| Compound | Symmetry | Functional | Calculated smallest valence-to-conduction band separation at the same k-point [eV] | ρ [g/cm³] | Energy relative to competing phases [meV/atom] | measured |
|---|---|---|---|---|---|---|
| BeB2 | F-43m | HSE06 hybrid DFT | 1.74 | 2.57 | 72 | BeB2 (phase not stated): density = 2.42 g/cm³ (theoretical density) |